crystal & space group & case & method & remark & result \\
\hline
Sr2ZrO4 & Pbam, orthorhombic & Tb at the Sr position & r²SCAN with HSE06 band edges & further charges may be stable & zero phonon line (hole capture at charge 0) 4.61 eV; relaxation energy (hole capture at charge 0) 1.05 eV; mean phonon energy (hole capture at charge 0) 58 meV; lower bound on the Huang Rhys factor (hole capture at charge 0) 18.2; classical barrier to nonradiative capture (hole capture at charge 0) 3.02 eV; emission peak if radiative (hole capture at charge 0) 3.56 eV \\
BaLa2ZnS5 & I4/mcm, tetragonal & Zr at the La position & r²SCAN with HSE06 band edges & - & zero phonon line (hole capture at charge 0) 1.65 eV; relaxation energy (hole capture at charge 0) 0.43 eV; mean phonon energy (hole capture at charge 0) 29 meV; lower bound on the Huang Rhys factor (hole capture at charge 0) 15.2; classical barrier to nonradiative capture (hole capture at charge 0) 0.85 eV; emission peak if radiative (hole capture at charge 0) 1.22 eV \\
ZnInGaO4 & R3m & Co on In's site & r²SCAN with HSE06 band edges & - & zero phonon line (electron capture at charge +1) 1.85 eV; relaxation energy (electron capture at charge +1) 0.59 eV; mean phonon energy (electron capture at charge +1) 62 meV; lower bound on the Huang Rhys factor (electron capture at charge +1) 9.6; classical barrier to nonradiative capture (electron capture at charge +1) 0.68 eV; emission peak if radiative (electron capture at charge +1) 1.26 eV \\
AgMg2InSe4 & I-42m & In vacancy & r²SCAN+rVV10 with HSE06 band edges & further charges may be stable & zero phonon line (hole capture at charge -1) 1.20 eV; relaxation energy (hole capture at charge -1) 0.65 eV; mean phonon energy (hole capture at charge -1) 5 meV; lower bound on the Huang Rhys factor (hole capture at charge -1) 123.4; classical barrier to nonradiative capture (hole capture at charge -1) 0.12 eV; emission peak if radiative (hole capture at charge -1) 0.55 eV \\
carlfriesite (CaTe3O8) & - & Cl at the O position, site (0.1, 0.24, 0.12), multiplicity 8, Wyckoff letter f & r²SCAN with HSE06 band edges & - & zero phonon line (hole capture at charge -1) 2.27 eV; relaxation energy (hole capture at charge -1) 1.06 eV; mean phonon energy (hole capture at charge -1) 54 meV; lower bound on the Huang Rhys factor (hole capture at charge -1) 19.5; classical barrier to nonradiative capture (hole capture at charge -1) 0.34 eV; emission peak if radiative (hole capture at charge -1) 1.21 eV \\
orthorhombic CsAgCl2 & - & F at the Cl position, Wyckoff site 4c, atomic coordinates 0, 0.72, 0.25 & r²SCAN+rVV10 with HSE06 band edges & - & zero phonon line (hole capture at charge -2) 2.82 eV; relaxation energy (hole capture at charge -2) 1.40 eV; mean phonon energy (hole capture at charge -2) 11 meV; lower bound on the Huang Rhys factor (hole capture at charge -2) 129.4; classical barrier to nonradiative capture (hole capture at charge -2) 0.36 eV; emission peak if radiative (hole capture at charge -2) 1.42 eV \\
In(SeO3)(OH) & P-1 & F on O's site, site 2i at 0.35 0.88 0.31 & r²SCAN with HSE06 band edges & further charges may be stable & zero phonon line (hole capture at charge 0) 3.32 eV; relaxation energy (hole capture at charge 0) 1.80 eV; mean phonon energy (hole capture at charge 0) 48 meV; lower bound on the Huang Rhys factor (hole capture at charge 0) 37.2; classical barrier to nonradiative capture (hole capture at charge 0) 0.32 eV; emission peak if radiative (hole capture at charge 0) 1.52 eV \\
paratellurite (TeO2) & - & Cu at an interstitial site & r²SCAN with HSE06 band edges & - & zero phonon line (electron capture at charge +2) 2.68 eV; relaxation energy (electron capture at charge +2) 0.87 eV; mean phonon energy (electron capture at charge +2) 51 meV; classical barrier to nonradiative capture (electron capture at charge +2) 0.93 eV; emission peak if radiative (electron capture at charge +2) 1.80 eV; emission width at 300 K (electron capture at charge +2) 0.57 eV \\
BaCaO2 & Pnma & N on O's site, site 4c at 0.22 0.25 0.48 & r²SCAN with HSE06 band edges & - & zero phonon line (hole capture at charge -1) 2.14 eV; relaxation energy (hole capture at charge -1) 0.72 eV; mean phonon energy (hole capture at charge -1) 46 meV; lower bound on the Huang Rhys factor (hole capture at charge -1) 15.4; classical barrier to nonradiative capture (hole capture at charge -1) 0.71 eV; emission peak if radiative (hole capture at charge -1) 1.42 eV \\
molybdenite (MoS2) & P63/mmc, hexagonal & Ru at the Mo position & r²SCAN+rVV10 with HSE06 band edges & - & zero phonon line (electron capture at charge +1) 0.93 eV; relaxation energy (electron capture at charge +1) 0.15 eV; mean phonon energy (electron capture at charge +1) 24 meV; lower bound on the Huang Rhys factor (electron capture at charge +1) 6.1; classical barrier to nonradiative capture (electron capture at charge +1) 1.05 eV; emission peak if radiative (electron capture at charge +1) 0.78 eV \\
TlPt2Se3 & P-3m1, trigonal & H at an interstitial site & r²SCAN with HSE06 band edges & - & zero phonon line (hole capture at charge 0) 0.65 eV; relaxation energy (hole capture at charge 0) 0.31 eV \\
ZnTe & F-43m, cubic & Cr at an interstitial site & DD-RSH-CAM & - & zero phonon line (electron capture at charge +2) 2.34 eV; relaxation energy (electron capture at charge +2) 0.25 eV; mean phonon energy (electron capture at charge +2) 19 meV; emission peak if radiative (electron capture at charge +2) 2.09 eV \\
Y3Al5O12 garnet & - & Mg at the Al position, 16a site at (0, 0, 0) & r²SCAN with HSE06 band edges & - & zero phonon line (electron capture at charge 0) 5.09 eV; relaxation energy (electron capture at charge 0) 1.16 eV; mean phonon energy (electron capture at charge 0) 63 meV; lower bound on the Huang Rhys factor (electron capture at charge 0) 18.4; classical barrier to nonradiative capture (electron capture at charge 0) 3.33 eV; emission peak if radiative (electron capture at charge 0) 3.93 eV \\